First-principles data

With r2SCAN+rVV10 with the gap of HSE06, with independent particles, we obtain for PbLi2GeS4 in I-42m a film's extinction coefficient k at 193 nm of 1.36 and a film's refractive index n at 193 nm of 2.32.